DFT results

Within r²SCAN+rVV10, Fr2OHCl (space group P21/m, monoclinic) is found to have a closest O–H contact distance of 0.97 Å, a closest Fr–O contact distance of 2.89 Å and a closest H–Cl contact distance of 3.17 Å.
CrRbSe2O8 (space group P-3, trigonal) (on the lattice of RbCrS2O8) was studied in r2SCAN meta-GGA, where its CBM effective mass equals 2.80 m0.
Tl5Ce2F12 (space group C2/m) was studied in r²SCAN+U, where its degree of spin polarization of the current equals 100 %.
Within r2SCAN meta-GGA, strontium stannate (space group Imma, orthorhombic) is found to have a K/G of 2.22, a speed of sound (longitudinal) of 6.38 km s⁻¹, a transverse wave speed cT of 3.39 km s⁻¹, a Debye-averaged speed of sound of 3.78 km s⁻¹, a TD of 476 K and a glass limit of κ_lat of 1.3 W m-1 K-1.
Within r²SCAN+U, FeCrF6 (iron chromium fluoride) (space group R-3, rhombohedral) is found to have a magnetic moment at the Fe site of 4.10 μ_B, a magnetic moment at the Cr site of -2.36 μ_B and a magnetic moment at the F site of 0.07 μ_B.
NbTa4GeB2 (space group I4/mcm, tetragonal) was studied in r2SCAN meta-GGA, where its interband ε2 at 0.5 eV equals 35, its interband ε2 at 0.75 eV equals 32, its interband ε2 at 1 eV equals 35, its interband ε2 at 1.25 eV equals 35, its interband ε2 at 1.5 eV equals 27 and its interband ε2 at 2 eV equals 21.
Within r²SCAN+rVV10, TcCs5O4Cl2 (space group Amm2, orthorhombic) is found to have a net spin moment of 0.00 Bohr magnetons per atom.
W2RhPt (space group Pmm2) was studied in r2SCAN meta-GGA, where its electric field gradient Vzz at Rh equals 2.22 ×10²¹ V/m² and its rhodium electric field gradient (EFG) asymmetry parameter equals 0.51.
Within r²SCAN+rVV10, amorphous Ge31Sb14Se55 (remark: a learned potential made the glass; this method failed its lab check; its conductivities tend to be low) is found to have an Allen-Feldman thermal conductivity at 600 K of 0.183 W m-1 K-1.
Within r2SCAN meta-GGA, Pr3Si2O8Cl (space group C2/c, monoclinic) (remark: 4f levels left out) is found to have an energy above hull (E_hull) of 0.0 meV atom⁻¹ and a D_calc of 5.28 g cm⁻³.
Within r2SCAN meta-GGA, Sc5GaSb2 (scandium gallium antimonide) (space group I4/mcm, tetragonal) is found to have a Fermi-level DOS including spin-orbit effects of 0.59 per eV per atom.
the Ca-Hg-Pb compound Ca2HgPb (space group Fm-3m, cubic) was studied in r²SCAN-L (remark: doubtful: the gap is so narrow that the bands may be crossed or inverted), where its computed Eg^dir equals 0.119 eV.
Within r²SCAN+U, ScV2O6 (space group Pnc2) is found to have a V/N of 10.2 Å^3/atom.
BaCuF5 (barium copper fluoride) (space group Immm, orthorhombic) was studied in r2SCAN meta-GGA, where its strongest infrared line wavenumber equals 645 cm-1, its IR intensity of the most intense mode equals 256 km/mol, its sum of IR intensities equals 1155 km/mol and its highest polar LO phonon frequency equals 678 cm-1.
Within r2SCAN meta-GGA, B2 CdLu is found to have an elastic constant C11 of 90.3 GPa, an elastic constant C12 of 57.8 GPa and an elastic constant C44 of 55.2 GPa.
Within r2SCAN meta-GGA, Ba3Pt4As4 (barium platinum arsenide) (space group Immm, orthorhombic) is found to have an elastic constant C11 of 169 GPa, an elastic constant C12 of 51.6 GPa, an elastic constant C13 of 59.9 GPa, an elastic constant C22 of 125 GPa, an elastic constant C23 of 48.1 GPa and an elastic constant C33 of 137 GPa.